We ran DFT-HSE06 on As1 Ga4 P1 Sb2 (No. 25) (-0.75% uniaxial strain along [010]) and found that its volume is 25.0 Å³ per atom.

When Au3 Bi1 La3 Sb3 (No. 160) is calculated with DFT-HSE06, the density is 9.09 g/cm³ and the energy above competing phases is 144 meV/atom.

We ran r2SCAN shifted to the HSE06 gap on Cs2GdYO4 (P-3m1) and found that its refractive index at long wavelengths is 1.92, its electronic permittivity is 3.70, its refractive index at 589 nm is 1.96, its birefringence at long wavelengths is 0.048, its birefringence at 589 nm is 0.048 and its Abbe number is 37.

Measurements on unstrained BN (hexagonal (α-BN), P63/mmc) find a band gap of 6.0 eV (approximate). When w-BN (P63mc) (-2.4% uniaxial strain along [11-20]) is calculated with DFT-HSE06, the calculated band gap is 6.33 eV.

We ran r2SCAN+U on Cr1 Ir1 O6 Y1 (No. 163) and found that its field gradient Vzz (Y) is -2.06 ×10²¹ V/m², its field gradient's asymmetry (Y) is 0.00, its field gradient Vzz (Cr) is 0.52 ×10²¹ V/m², its field gradient's asymmetry (Cr) is 0.00, its quadrupole coupling size (Cr) is 1.88 MHz and its highest NQR line (Cr) is 0.939 MHz.

When Mg2 O8 Te3 (No. 15) (at 600 K) is calculated with DFT-r2SCAN, the lattice thermal conductivity within one 100 nm grain (a) is 1.8 W/(m K), the lattice thermal conductivity within one 100 nm grain (b) is 1.3 W/(m K) and the lattice thermal conductivity within one 100 nm grain (c) is 1.9 W/(m K).

We ran r2SCAN+rVV10 on Fd-3m ZrW2(100) on I4/mmm Y2BiO2(001) and found that its work of separation is 3.41 J/m², its shortest distance across is 2.91 Å and its contact potential is -1.44 eV.

We ran DFT-r2SCAN on niobium iron antimonide (No. 216) and found that its largest shear thickness coupling k2 is 14.4 %, its largest clamped film e31f is 2.81 C/m² and its largest harvesting figure is 20.3 GPa.

We ran HSE06+D3 on B1 Cu1 P4 Si2 (No. 121) and found that its calculated band gap is 1.47 eV.

When Al1 Sn1 Sr1 Zn2 (No. 107) is calculated with DFT-r2SCAN, the states at the Fermi level per eV per atom of its element (Sr 4d) is 0.26, the states at the Fermi level per eV per atom of its element (Zn 3d) is 0.009, the states at the Fermi level per eV per atom of its element (Al 3p) is 0.34, the states at the Fermi level per eV per atom of its element (Sn 5s) is 0.018 and the states at the Fermi level per eV per atom of its element (Sn 5p) is 0.32.

When Si5 Y3 (No. 43) is calculated with DFT-r2SCAN, the mean Bader charge (Y) is 1.60 e and the mean Bader charge (Si) is -0.96 e.

When Te1 V3 (No. 223) is calculated with DFT-r2SCAN, the plasma frequency is 3.80 eV, the rms Fermi velocity is 3.63 ×10⁵ m/s and the resistivity times mean free path is 12.6 ×10⁻¹⁶ Ω m².